Calculated properties

We ran r2SCAN+SOC on electron carriers in NbV3O10 [No. 115] and found that its thermopower S with 1e+18 carriers/cm³ at 300 K is -651 uV/K, its thermopower S with 1e+19 carriers/cm³ at 300 K is -453 uV/K, its thermopower S with 1e+20 carriers/cm³ at 300 K is -255 uV/K and its thermopower S with 1e+21 carriers/cm³ at 300 K is -72 uV/K. When IrPd2AgO6 [No. 146] is calculated with LDA, the near-Fermi-level density of states (DOS, window half-width ≈ 0.4 eV) is 0.644 states/eV per atom. When a neutral vacant Te site in Cu2InAlTe4 [No. 121] (Te-rich) is calculated with r2SCAN+rVV10, the formation enthalpy is 2.67 eV. When La5Ta2O12 [C2/m] is calculated with r2SCAN, the theoretical bandgap is 0.89 eV. We ran r2SCAN+rVV10 on AlSbSe4 [No. 12] (at 600 K) and found that its phonon frequency below which 50% of the heat is carried is 48 cm⁻¹ and its phonon frequency below which 90% of the heat is carried is 100 cm⁻¹. When Ca3AgAu6Ge4 [No. 44] is calculated with r2SCAN, the 4d-projected electron count per Ag site in the occupied bands is 9.8, the occupied Ag 4d band center relative to the Fermi level is -4.86 eV, the 5d-projected electron count per Au site in the occupied bands is 9.7, the occupied Au 5d band center relative to the Fermi level is -4.86 eV, the 4s-projected electron count per Ge site in the occupied bands is 1.6 and the occupied Ge 4s band center relative to the Fermi level is -8.71 eV. We ran r2SCAN on Ni31Si12 [No. 150] and found that its reflectance at a wavelength of 450 nm is 47 %, its reflectance at a wavelength of 550 nm is 55 %, its reflectance at a wavelength of 633 nm is 58 % and its reflectance at a wavelength of 650 nm is 59 %. When Sc4InSe6 [No. 63] is calculated with r2SCAN, the 3d-projected electron count per Sc site in the occupied bands is 1.7, the 5s-projected electron count per In site in the occupied bands is 1.8, the occupied In 5s band center relative to the Fermi level is -3.42 eV, the 5p-projected electron count per In site in the occupied bands is 1.1, the 4p-projected electron count per Se site in the occupied bands is 4.7 and the occupied Se 4p band center relative to the Fermi level is -4.02 eV. We ran r2SCAN on YMg2Ga3 [No. 164] and found that its ε′(633 nm) is -9.0 and its imaginary part of the relative permittivity at 633 nm is 23. When glassy C70Si24H6 (2.014 g/cc) is calculated with r2SCAN+rVV10 (remark: a learned potential made the glass; this method failed its lab check; its conductivities tend to be low), the harmonic Allen-Feldman heat conductivity at 300 K is 0.933 W m⁻¹ K⁻¹ and the Dth at 300 K is 0.575 mm²/s. When the Au(001)/MoC(10−11) (tungsten carbide structure) interface is calculated with r2SCAN+rVV10, the interfacial work of separation is 2.97 J/m², the work of adhesion (capped at twice the metal surface energy) is 2.79 J/m², the contact angle is 0 ° and the separation between the metal and substrate slabs is 2.12 Å. When LuVO3 [No. 62] is calculated with HSE06, the mass per unit volume is 8.32 g cm⁻³ and the energy relative to the most stable decomposition products is -10 meV atom⁻¹.